Computed values

tetragonal MnF2(101)/trigonal Ba5Ta4O15(0001) interface / r2SCAN+rVV10 / work of separation: 0.56 J/m² / shortest distance across: 2.64 Å / interface dipole: 1.29 eV
Pnma LaInO3(110) on P63mc GaN(11-20) / r2SCAN+rVV10 / work of separation: 1.99 J/m² / shortest distance across: 1.86 Å / interface dipole: -1.22 eV
3C-carborundum, nearest-neighbor Al_Si–V_Si pair / HSE06 (remark: Al_Si–v_Si(+1) can rearrange into a lower defect; Al_Si–v_Si can rearrange into a lower defect) / net spin moment (charge +1): 0 μB
Rb2WF8 in Imm2 / r2SCAN shifted to the HSE06 gap / refractive index at 589 nm (along a): 1.55 / refractive index at 589 nm (along b): 1.56 / refractive index at 589 nm (along c): 1.52
Ti2AgAl3 in R-3m / r²SCAN / colour CIELAB (L*): 77 / colour CIELAB (a*): 0.00 / colour CIELAB (b*): 6 / colour CIELAB (C*): 6
Bi4Ti3O12 in Cc / r²SCAN / nearest neighbours (Ti–O): 1.74 Å / nearest neighbours (Bi–O): 2.19 Å
Ba3FeSn2O9 in P-3m1, Sn-119 Moessbauer spectrometry / r²SCAN / isomer shift against CaSnO3 or SnO2 (Sn): 0.14 mm/s / quadrupole splitting (Sn): 0.09 mm/s / field gradient Vzz (Sn): -1.04 ×10²¹ V/m² / field gradient's asymmetry (Sn): 0.00
Ba3OsO6 in P-1 / HSE06 / computed least direct gap: 1.06 eV
Ag2MgGeO4 in I-4, interstitial Ag / a hydrogen-like model (on r2SCAN's band mass) (remark: a hydrogen-like estimate) / defect's donor level, below the conduction-band bottom: 0.05 eV / defect's deepest level, from the nearer band edge: 0.05 eV
Sc4ZrCu5 in P4/mmm / r²SCAN / nearest neighbours (Sc–Cu): 2.79 Å / nearest neighbours (Zr–Cu): 2.84 Å
a-SiLaZrON (18.9 at.% Si, 14.8 at.% La, 4.2 at.% Zr, 49.7 at.% O and 12.4 at.% N) / r2SCAN+rVV10 (remark: a learned potential made the glass) / density: 4.67 g/cm³
WIrO4 in Cmmm / LAK / density of states within about 0.2 eV of the Fermi level: 0.226 states/eV per atom